Computed values

At the DFT (r2SCAN) level, CoBiS2 (R-3m) shows an energy above hull of 39 meV/atom, a cohesive energy of 3.63 eV/atom, a states at Fermi level of 0.14 per eV per atom, an unenhanced Sommerfeld coefficient of 1.28 mJ/(mol K²), a density of 6.95 g/cm³ and a formation energy with spin-orbit coupling of -0.378 eV/atom.

According to DFT (r2SCAN), AlAu2Y6 (Immm) has an energy above hull of 61 meV/atom, a cohesive energy of 4.43 eV/atom, a states at Fermi level of 0.95 per eV per atom, an unenhanced Sommerfeld coefficient of 20.16 mJ/(mol K²), a density of 6.43 g/cm³ and a formation energy with spin-orbit coupling of -0.551 eV/atom.

At the DFT (r2SCAN) level, CoTi2Si2 (P4/mbm) shows an energy above hull of 52 meV/atom, a cohesive energy of 5.41 eV/atom, a states at Fermi level of 0.33 per eV per atom, an unenhanced Sommerfeld coefficient of 3.85 mJ/(mol K²) and a density of 5.15 g/cm³.

According to DFT (r2SCAN), L12 ScPd3 (Pm-3m) has an energy above hull of 0.0 meV/atom, a cohesive energy of 4.95 eV/atom, a states at Fermi level of 0.59 per eV per atom, an unenhanced Sommerfeld coefficient of 5.60 mJ/(mol K²) and a density of 9.64 g/cm³.

At the DFT (r2SCAN) level, In3Pd4Zr (P4/mmm) shows an energy above hull of 35 meV/atom, a cohesive energy of 4.30 eV/atom, a states at Fermi level of 0.45 per eV per atom, an unenhanced Sommerfeld coefficient of 8.56 mJ/(mol K²) and a density of 10.1 g/cm³.

According to DFT (r2SCAN), Y2MgCBi (P4/mmm) has an energy above hull of 42 meV/atom, a cohesive energy of 4.57 eV/atom, a states at Fermi level of 0.34 per eV per atom, an unenhanced Sommerfeld coefficient of 4.05 mJ/(mol K²), a density of 6.42 g/cm³ and a formation energy with spin-orbit coupling of -0.582 eV/atom.

At the r2SCAN+rVV10 level, Zr3AsTe3 (P21/m) shows an energy above hull of 16 meV/atom, a cohesive energy of 5.22 eV/atom, a states at Fermi level of 0.46 per eV per atom, an unenhanced Sommerfeld coefficient of 7.56 mJ/(mol K²), a density of 6.69 g/cm³ and a formation energy with spin-orbit coupling of -1.138 eV/atom.

At the DFT (r2SCAN) level, Mg5Ca2As3N2 (I4/mmm) shows an energy above hull of 55 meV/atom, a cohesive energy of 3.59 eV/atom, a states at Fermi level of 0.33 per eV per atom, an unenhanced Sommerfeld coefficient of 9.2 mJ/(mol K²) and a density of 3.59 g/cm³.

According to DFT (r2SCAN), ZrHfSbAs (P6_3mc) has an energy above hull of 0.0 meV/atom, a cohesive energy of 5.40 eV/atom, a states at Fermi level of 0.26 per eV per atom, an unenhanced Sommerfeld coefficient of 2.40 mJ/(mol K²), a density of 8.79 g/cm³ and a formation energy with spin-orbit coupling of -1.034 eV/atom.

According to DFT (r2SCAN), GaPt4MgSc2 (P4/mmm) has an energy above hull of 44 meV/atom, a cohesive energy of 5.50 eV/atom, a states at Fermi level of 0.35 per eV per atom, an unenhanced Sommerfeld coefficient of 6.64 mJ/(mol K²), a density of 12.28 g/cm³ and a formation energy with spin-orbit coupling of -1.053 eV/atom.

At the DFT (r2SCAN) level, Sr2Zn3GaGe4 (P-4m2) shows an energy above hull of 19 meV/atom, a cohesive energy of 3.04 eV/atom, a states at Fermi level of 0.16 per eV per atom, an unenhanced Sommerfeld coefficient of 3.7 mJ/(mol K²) and a density of 5.89 g/cm³.

According to DFT (r2SCAN), Ga4IrSc5 (P4/mmm) has an energy above hull of 34 meV/atom, a cohesive energy of 4.60 eV/atom, a states at Fermi level of 0.44 per eV per atom, an unenhanced Sommerfeld coefficient of 10.4 mJ/(mol K²), a density of 6.34 g/cm³ and a formation energy with spin-orbit coupling of -0.733 eV/atom.